| crystal | symmetry | method | result |
|---|---|---|---|
| Pt2NbSe5Te | #156 | r²SCAN+rVV10 | unit cell volume (9 atoms) 205.3 Å³; volume per atom 22.81 Å³ |
| Zr3GeO8 | #166 | SevenNet-0 (machine-learned potential) | unit cell volume (hexagonal axes, 36 atoms) 393.4 Å³; volume per atom 10.93 Å³ |
| RbWO3 | Pm-3m | r²SCAN+rVV10 | cell volume (Z = 1) 62.28 Å³ |
| In4AsSb3 | #160 | DFT-HSE06 | cell volume (hexagonal axes) 802.1 Å³; number of formula units Z 3; volume per atom 33.42 Å³ |
| calcium aluminum sulfide CaAl2S4 | #97 | DFT-HSE06 | unit-cell volume 308.3 Å³; number of atoms in the cell 14; volume per atom 22.02 Å³ |
| Ti2GeO6 | #21 | DFT-PBEsol | volume of the unit cell (18 atoms) 338.4 Å³ |
| HgCdSTe | #160 | PET-OMAD-S (machine-learned potential) | unit-cell volume (hexagonal axes) 355.1 Å³; number of formula units Z 3 |
| AlTi2N MAX phase | - | r²SCAN+rVV10 | unit cell volume 103.9 Å³; number of atoms in the cell 8 |
| lutetium manganese phosphide LuMn4P2 | #136 | DFT-r2SCAN | volume of the unit cell 196.0 Å³; number of formula units Z 2 |
| C4H20B4Cl2N2O6 | #2 | PET-OMat-S+D3(BJ) (machine-learned potential) | unit cell volume (38 atoms) 361.7 Å³ |
| SrAl2ZrO6 | R32 | rigid-ion Morse (force field) | cell volume (hexagonal axes, Z = 3) 311.9 Å³; volume per atom 10.40 Å³ |
| intermetallic VPt3Zn2 | #123 | SevenNet-l3i5 (machine-learned potential) | volume of the unit cell (6 atoms) 87.36 Å³ |
| potassium copper niobium sulfide K2CuNbS4 | #70 | AM05 | unit-cell volume 1712 Å³; number of atoms in the cell 64 |
| KB6 | Pm-3m | rVV10 | volume of the unit cell (Z = 1) 74.76 Å³ |
| B2 RuSi | - | DFT-PBEsol | volume of the unit cell 24.95 Å³; number of formula units Z 1 |
| intermetallic Ti5Au4 | #129 | DFT-r2SCAN | unit-cell volume (18 atoms) 304.0 Å³ |